Task: estimate the r²SCAN result for BeYTlF$_6$ (space group P2$_1$/m).
Answer: average Bader volume of Tl 27.4 Å³, average Bader volume of Y 11.6 Å³, average Bader volume of Be 1.3 Å³ and average Bader volume of F 14.0 Å³

Task: estimate the r²SCAN result for Rh$_5$TiSc$_4$ (space group P4/mmm).
Answer: atomic volume 16 Å^3/atom

Q: What does r2SCAN+rVV10 give for BaC$_2$S$_2$O$_6$F$_6$ (space group C2/c)?
A: The specific heat at constant volume at 298 K is 0.626 J/g·K.

Q: What does vdW-DF give for NiP$_2$O$_6$ (space group C2/m) (using the NiV$_2$O$_6$ cell parameters)?
A: The largest local magnetic moment (spin contribution) is 1.627 Bohr magnetons.

Task: estimate the r2SCAN+rVV10 result for NiV$_3$Sb$_5$ (space group Cmc2$_1$).
Answer: crystal density 7.57 g/cm³, energy relative to competing phases 76 meV/atom, crystal binding energy relative to isolated atoms 3.93 eV atom⁻¹ and DOS(E$_F$) 0.51 per eV per atom

Task: estimate the HSE result for Hg$_2$K$_3$Cl$_7$ (space group I4/mmm).
Answer: calculated smallest direct band-gap energy E$_g$,dir 3.00 eV, calculated band gap including spin-orbit coupling 1.64 eV and calculated smallest direct gap including spin–orbit coupling (SOC) 2.95 eV

Task: estimate the r2SCAN + spin-orbit coupling result for Al$_2$Ag$_2$TeSe$_3$ (space group C2).
Answer: intrinsic Seebeck coefficient along the direction of highest electrical conductivity at 900 K -767 uV/K, 900 K undoped thermopower along the axis of second-highest σ -778 uV/K and Seebeck coefficient α without doping (third most conductive axis, T = 900 K) -782 uV/K

Q: What does r²SCAN give for Fe2ZnGa (space group P4/mmm)?
A: The largest site-resolved magnetic moment is 2.77 Bohr magnetons, the J$_s$ is 0.00 T, the magnitude of the spin polarisation P at the Fermi energy is 0.00 % and the E(lowest non-FM order) − E(FM) is -38 meV per magnetic atom.

Q: What does r2SCAN with HSE06 band edges give for a Ti-on-Sr antisite defect in TiSrO$_3$ (space group R-3c) (remark: further charges may be stable; By its imaginary polar vibration the perfect crystal would distort at 0 K, and these numbers are for the undistorted form)?
A: The (+2/+1) thermodynamic transition level above the valence band edge is 2.70 eV.

Task: estimate the r²SCAN result for Pd$_9$Mn$_2$As (space group P4/mmm).
Answer: plasma frequency ω$_p$ 3.60 eV, Fermi velocity v$_F$ (rms) 3.27 ×10⁵ m/s, resistivity–mean free path product (ρλ) 14.8 ×10⁻¹⁶ Ω m², ħω_p,min 3.49 eV, largest principal plasma frequency 3.65 eV and resistivity × MFP along the best axis 14.5 ×10⁻¹⁶ Ω m²

Q: What does r2SCAN shifted to the HSE06 gap give for Ba6Cu3N5 (space group P42mc)?
A: The refractive index n (λ → ∞) is 2.67, the ε$_∞$ is 7.14, the 589 nm refractive index is 3.29, the long-wavelength birefringence is 0.064, the birefringence value (Δn) at λ = 589 nm is 0.168 and the optical absorption edge at 1 μm⁻¹ (direct transitions only) is 1.83 eV.

Q: What does r2SCAN + spin-orbit coupling give for p-type transport in InCo$_2$Nb$_2$Sb (space group I-42d) (remark: The undoped crystal's own electrons and holes change the coefficient by 10 μV/K or more up to 10¹⁹ per cm³ at 900 K, and the second set's often at heavier doping and lower temperature too. Those values hang on the gap, and on giving electrons and holes the same relaxation time. HSE06 gives these bands a gap of 0.89 eV)?
A: The maximum S²σ/τ at 300 K for abs(S) ≥ 100 μV/K is 5.7 ×10¹⁰ W/(m K² s).

Q: What does r²SCAN give for Pd$_2$Ni$_2$TiHf$_2$As$_4$ (space group Pm)?
A: The mean Bader charge on hafnium atoms is 1.73 e, the mean Bader charge on titanium atoms is 1.44 e, the mean Bader charge on nickel atoms is -0.22 e, the mean Bader charge on palladium atoms is -0.50 e and the mean Bader charge on arsenic atoms is -0.86 e.

Q: What does SG4 give for Sn substituting for Ga (site 1 of 4) in Ga4PSb3 (space group R3m) (1 in 16)?
A: The electronic density of states near the Fermi level (within about 0.4 eV) is 0.150 states/eV per atom.

Task: estimate the r²SCAN result for SrPdPtSn2 (space group P4/nmm).
Answer: number of 4d electrons per palladium atom in filled states 9.4, normalized first moment of the occupied Pd 4d projected density of states about E$_F$ -3.33 eV, number of 5d electrons per platinum atom in filled states 9.2, normalized first moment of the occupied Pt 5d projected density of states about E$_F$ -3.30 eV, number of 5s electrons per tin atom in filled states 1.5 and normalized first moment of the occupied Sn 5s projected density of states about E$_F$ -7.60 eV

Task: estimate the r2SCAN+rVV10 result for In$_2$TeS$_4$ (space group I4/m).
Answer: mean In on-site force constant 154 N/m, mean Te on-site force constant 89 N/m and mean S on-site force constant 117 N/m